r2SCAN+rVV10 predicts that a-Ta2O5-TiO2-GeO2 (26.4 mol% TiO2 and 18.6 mol% GeO2, balance Ta2O5) (remark: a learned potential made the glass; this method failed its lab check; its conductivities tend to be low) has a thermal conductivity (Allen-Feldman, 100 K) of 0.348 W/mK, a thermal conductivity (Allen-Feldman, 150 K) of 0.466 W/mK, a thermal conductivity (Allen-Feldman, 200 K) of 0.551 W/mK, a thermal conductivity (Allen-Feldman, 250 K) of 0.614 W/mK, a thermal conductivity (Allen-Feldman, 400 K) of 0.725 W/mK and a thermal conductivity (Allen-Feldman, 500 K) of 0.763 W/mK.

r2SCAN+rVV10 gives a-SiO2-CaO-Al2O3 (31.6 mol% CaO and 5.3 mol% Al2O3, balance SiO2) (remark: a learned potential made the glass; this method failed its lab check; its conductivities tend to be low) a thermal conductivity (Allen-Feldman, 100 K) of 0.435 W/mK, a thermal conductivity (Allen-Feldman, 150 K) of 0.594 W/mK, a thermal conductivity (Allen-Feldman, 200 K) of 0.699 W/mK, a thermal conductivity (Allen-Feldman, 250 K) of 0.773 W/mK, a thermal conductivity (Allen-Feldman, 400 K) of 0.900 W/mK and a thermal conductivity (Allen-Feldman, 500 K) of 0.945 W/mK.

r2SCAN+rVV10 predicts that a-HfO2-La2O3-SrO (20.5 mol% La2O3 and 9.6 mol% SrO, balance HfO2) (remark: a learned potential made the glass; this method failed its lab check; its conductivities tend to be low) has a thermal conductivity (Allen-Feldman, 600 K) of 0.842 W/mK.

r2SCAN+rVV10 predicts that a-Si0.78Ge0.12Al0.1O1.95 (remark: a learned potential made the glass; this method failed its lab check; its conductivities tend to be low) has a thermal conductivity (Allen-Feldman, 600 K) of 0.992 W/mK.

r2SCAN+rVV10 predicts that a-H0.32N0.31B0.22Si0.15 (ρ = 1.967 g/cm³) (remark: a learned potential made the glass; this method failed its lab check; its conductivities tend to be low) has a thermal conductivity (Allen-Feldman, 100 K) of 0.320 W/mK, a thermal conductivity (Allen-Feldman, 150 K) of 0.470 W/mK, a thermal conductivity (Allen-Feldman, 200 K) of 0.588 W/mK, a thermal conductivity (Allen-Feldman, 250 K) of 0.682 W/mK, a thermal conductivity (Allen-Feldman, 400 K) of 0.871 W/mK and a thermal conductivity (Allen-Feldman, 500 K) of 0.947 W/mK.

r2SCAN+rVV10 gives a-Al2O3-HfO2-MgO (34.8 mol% HfO2 and 20.3 mol% MgO, balance Al2O3) (remark: a learned potential made the glass; this method failed its lab check; its conductivities tend to be low) a thermal conductivity (Allen-Feldman, 100 K) of 0.415 W/mK, a thermal conductivity (Allen-Feldman, 150 K) of 0.649 W/mK, a thermal conductivity (Allen-Feldman, 200 K) of 0.833 W/mK, a thermal conductivity (Allen-Feldman, 250 K) of 0.971 W/mK, a thermal conductivity (Allen-Feldman, 400 K) of 1.20 W/mK and a thermal conductivity (Allen-Feldman, 500 K) of 1.28 W/mK.

r2SCAN+rVV10 predicts that a-Hf0.85Si0.15OxNy (N/(N+O) = 0.22) (remark: a learned potential made the glass; this method failed its lab check; its conductivities tend to be low) has a thermal conductivity (Allen-Feldman, 600 K) of 0.910 W/mK.

r2SCAN+rVV10 predicts that a-Al2O3-SnO2-In2O3-Ga2O3 (25.8 mol% Al2O3, 15.2 mol% In2O3 and 10.6 mol% Ga2O3, balance SnO2) (remark: a learned potential made the glass; this method failed its lab check; its conductivities tend to be low) has a thermal conductivity (Allen-Feldman, 600 K) of 0.960 W/mK.

r2SCAN+rVV10 predicts that a-Si0.7Y0.24Al0.06OxNy (N/(N+O) = 0.5) (remark: a learned potential made the glass; this method failed its lab check; its conductivities tend to be low) has a thermal conductivity (Allen-Feldman, 100 K) of 0.413 W/mK, a thermal conductivity (Allen-Feldman, 150 K) of 0.606 W/mK, a thermal conductivity (Allen-Feldman, 200 K) of 0.748 W/mK, a thermal conductivity (Allen-Feldman, 250 K) of 0.852 W/mK, a thermal conductivity (Allen-Feldman, 400 K) of 1.04 W/mK and a thermal conductivity (Allen-Feldman, 500 K) of 1.10 W/mK.

r2SCAN+rVV10 predicts that a-Ge32P12S38Te18 (remark: a learned potential made the glass; this method failed its lab check; its conductivities tend to be low) has a thermal conductivity (Allen-Feldman, 600 K) of 0.181 W/mK.

r2SCAN+rVV10 predicts that a-ZnO-SnO2-GeO2-WO3 (23 mol% SnO2, 17 mol% GeO2 and 14 mol% WO3, balance ZnO) (remark: a learned potential made the glass; this method failed its lab check; its conductivities tend to be low) has a thermal conductivity (Allen-Feldman, 100 K) of 0.392 W/mK, a thermal conductivity (Allen-Feldman, 150 K) of 0.504 W/mK, a thermal conductivity (Allen-Feldman, 200 K) of 0.576 W/mK, a thermal conductivity (Allen-Feldman, 250 K) of 0.625 W/mK, a thermal conductivity (Allen-Feldman, 400 K) of 0.703 W/mK and a thermal conductivity (Allen-Feldman, 500 K) of 0.728 W/mK.

r2SCAN+rVV10 gives amorphous As13Se48Te39 (remark: a learned potential made the glass; this method failed its lab check; its conductivities tend to be low) a thermal conductivity (Allen-Feldman, 100 K) of 0.135 W/mK, a thermal conductivity (Allen-Feldman, 150 K) of 0.140 W/mK, a thermal conductivity (Allen-Feldman, 200 K) of 0.142 W/mK, a thermal conductivity (Allen-Feldman, 250 K) of 0.143 W/mK, a thermal conductivity (Allen-Feldman, 400 K) of 0.144 W/mK and a thermal conductivity (Allen-Feldman, 500 K) of 0.144 W/mK.

r2SCAN+rVV10 gives a-As25Se18Te57 (remark: a learned potential made the glass; this method failed its lab check; its conductivities tend to be low) a thermal conductivity (Allen-Feldman, 100 K) of 0.124 W/mK, a thermal conductivity (Allen-Feldman, 150 K) of 0.128 W/mK, a thermal conductivity (Allen-Feldman, 200 K) of 0.130 W/mK, a thermal conductivity (Allen-Feldman, 250 K) of 0.131 W/mK, a thermal conductivity (Allen-Feldman, 400 K) of 0.131 W/mK and a thermal conductivity (Allen-Feldman, 500 K) of 0.132 W/mK.

r2SCAN+rVV10 predicts that a-As22Ge31S26Se21 (remark: a learned potential made the glass; this method failed its lab check; its conductivities tend to be low) has a thermal conductivity (Allen-Feldman, 600 K) of 0.191 W/mK.

r2SCAN+rVV10 predicts that a-Hf0.85Lu0.09Sr0.06O1.895 (remark: a learned potential made the glass; this method failed its lab check; its conductivities tend to be low) has a thermal conductivity (Allen-Feldman, 100 K) of 0.404 W/mK, a thermal conductivity (Allen-Feldman, 150 K) of 0.550 W/mK, a thermal conductivity (Allen-Feldman, 200 K) of 0.661 W/mK, a thermal conductivity (Allen-Feldman, 250 K) of 0.742 W/mK, a thermal conductivity (Allen-Feldman, 400 K) of 0.873 W/mK and a thermal conductivity (Allen-Feldman, 500 K) of 0.913 W/mK.

r2SCAN+rVV10 gives a-C0.64Si0.17H0.14N0.05 (ρ = 2.744 g/cm³) (remark: a learned potential made the glass; the glass is under strong stress; this method failed its lab check; its conductivities tend to be low) a thermal conductivity (Allen-Feldman, 100 K) of 0.431 W/mK, a thermal conductivity (Allen-Feldman, 150 K) of 0.726 W/mK, a thermal conductivity (Allen-Feldman, 200 K) of 0.973 W/mK, a thermal conductivity (Allen-Feldman, 250 K) of 1.17 W/mK, a thermal conductivity (Allen-Feldman, 400 K) of 1.54 W/mK and a thermal conductivity (Allen-Feldman, 500 K) of 1.68 W/mK.